According to DFT (r2SCAN), Pt2HfGa (P63/mmc) has a color coordinate L* of 67, an a* (CIELAB colour) of 7, a CIELAB b* of -3 and a C* value in CIELAB color space of 7.
At the DFT (r2SCAN) level, AlInZnS₄ (I4̄, tetragonal) (at 600 K) shows a cutoff frequency for 50% of the phonon heat transport of 40 cm⁻¹ and a cutoff frequency for 90% of the phonon heat transport of 72 cm⁻¹.
At the derived from the RPA on the volume (on r²SCAN's orbitals) level, Ru₂ThB₂ (Fddd, orthorhombic) shows a volumetric thorium density ρ_Th (RPA) of 5.20 g/cm³.
At the DFT (r2SCAN) level, Zn₂Cu₃Pd₃ (Pmmm, orthorhombic) shows an electric field gradient Vzz at Zn of 1.58 ×10²¹ V/m², an electric field gradient asymmetry η at the zinc nucleus of 0.08, a size of the Zn NMR quadrupolar coupling CQ of 4.65 MHz and a highest pure quadrupole resonance frequency of zinc of 1.39 MHz.
At the DFT (r2SCAN) level, WSe2 (P63/mmc) shows a computed Kane parameter Ep for the transition across the lowest direct bandgap of 3.48 eV.
According to DFT (r2SCAN), WGd₂O₆ (P2/c, monoclinic) has a single-crystal elastic constant C44 of 80.1 GPa, a single-crystal elastic constant C55 of 80.5 GPa, a single-crystal elastic constant C66 of 58.9 GPa, a single-crystal elastic constant C15 of -6.3 GPa, a single-crystal elastic constant C25 of -10.5 GPa and a single-crystal elastic constant C35 of -23.6 GPa.
At the r²SCAN+rVV10 level, Sr₈P₂N₃ (C2/m, monoclinic) shows a P magnetic moment of 0.04 Bohr magnetons.
At the hybrid DFT (HSE06) level, the (110) surface plane of RuTiO₃ (P2₁/m, monoclinic) (10.8 Å film) shows a VBM depth below vacuum of 5.53 eV.